Ti2O2N (C2/m); DFT (r2SCAN); lowest plasma energy Ep over electric-field directions: 2.19 eV; plasma frequency anisotropy ωp,mid/ωp,max along the principal axes: 0.91; flat-surface absorptance averaged over the solar spectrum: 63 %; visible light transmittance of a film 200 nm thick: 2 %; −ε′/ε″ (555 nm): 0.00; optical reflectance for 555 nm light: 20 %